Q: What does r2SCAN give for ScTaN₂ (space group #194)?
A: The net moment is 0.00 μB per formula unit.

Q: What does r2SCAN give for Co₃Pd (space group #187)?
A: The magnetic moment is 5.81 μB per formula unit.